First-principles data

According to HSE06, tetragonal CoPd4Ni2Cu (P4mm, #99) (remark: doubtful: it relaxed to a cell whose proportions differ from the given one's by over 8%; another spin order may be lower) has a total magnetic moment of 5.54 μB per formula unit.
At the r2SCAN level, rhombohedral Sc2O3 (R-3c, #167) shows a total magnetic moment of 0.00 μB per formula unit.
According to r²SCAN+rVV10, monoclinic Sn2SiS6 (C2/c, #15) has a total magnetic moment of 0.00 μB per formula unit.
At the r2SCAN level, rhombohedral Rb2BaMo2O8 (R-3m, #166) shows a total magnetic moment of 0.00 μB per formula unit.
At the r²SCAN+rVV10 level, black orthorhombic CsPbI3 shows a total magnetic moment of 0.00 μB per formula unit.
According to r²SCAN+U+rVV10, triclinic TlVHCl6 (P1, #1) has a total magnetic moment of 1.00 μB per formula unit.
According to r2SCAN, Ag3SbS3 (P212121) has a total magnetic moment of 0.00 μB per formula unit.
At the r2SCAN level, orthorhombic InN (Pbca, #61) shows a total magnetic moment of 0.00 μB per formula unit.
At the r2SCAN level, rhombohedral Ba2MgB6O12 (R-3, #148) shows a total magnetic moment of 0.00 μB per formula unit.
At the revPBE level, orthorhombic NbTi2VO8 (Cmm2, #35) (remark: another spin order may be lower) shows a total magnetic moment of 1.96 μB per formula unit.
According to PBE+U, tetragonal Mn2PtO6 (P42/mnm, #136) (remark: other calculations of this phase find no net moment) has a total magnetic moment of 6.00 μB per formula unit.
At the HSE06 level, orthorhombic Mg7Zn3O10 (Pmmn, #59) shows a total magnetic moment of 0.00 μB per formula unit.